Simulation summary

1. elpasolite Cs$_2$NaLuF$_6$: r2SCAN meta-GGA K/G 1.82, longitudinal wave velocity 3.57 km/s, shear-wave speed c$_s$ 2.01 km/s, average elastic wave velocity v$_m$ 2.24 km/s, T$_{Debye}$ 254 K, glass limit of κ$_{lat}$ 0.61 W m-1 K-1
2. Ba$_2$NiCuSb$_2$ (P$\bar{6}$m2, no. 187): r2SCAN+rVV10 average interband ε₂ between 800 and 2500 nm 12